DFT results

## RaLa₂MnS₅ (I4/mcm)
r²SCAN+rVV10 results
net moment: 0.00 μB/formula unit